Calculated properties

According to rVV10+SOC, Hf2VSe4Te2 (P3m1) (on the lattice of Hf2SnSe4Te2) has a magnetic moment per atom of 0.14 Bohr magnetons per atom.

At the r2SCAN+rVV10 level, Ba3FeUS6 (R-3c) shows a magnetic moment per atom of 0.00 Bohr magnetons per atom.